hexagonal NScSnTi (space group P-6m2) | r2SCAN | volume of the unit cell (Z = 2) 124.3 Å³
Ga4N3P (space group P3m1) | rev-vdW-DF2 | volume of the unit cell (Z = 1) 108.4 Å³
orthorhombic strontium iodide (SrI2) (space group Pnma) | PBE | volume of the unit cell 538.9 Å³ | number of atoms in the cell 12 | volume per atom 44.91 Å³
tetragonal zinc silicate (Zn2SiO4) (space group I-42m) | SevenNet-0+D3(BJ) (machine-learned potential) | volume of the unit cell (14 atoms) 176.1 Å³